DFT results

Tl₂IF₅ (space group P1̄) by r²SCAN+rVV10 → hole density of states mass 2.0 m_e, effective density of valence states at 300 K 7.3e+19 per cm³, distance to the next valence band 0.70 eV
K₂Th₂PuTe₆ (space group C2/m) by r²SCAN+rVV10 → states at the Fermi level per eV per atom of its element (Th 6d) 0.38, states at the Fermi level per eV per atom of its element (Th 5f) 0.10, states at the Fermi level per eV per atom of its element (Pu 6d) 0.25, states at the Fermi level per eV per atom of its element (Pu 5f) 3.70, states at the Fermi level per eV per atom of its element (Te 5s) 0.002, states at the Fermi level per eV per atom of its element (Te 5p) 0.034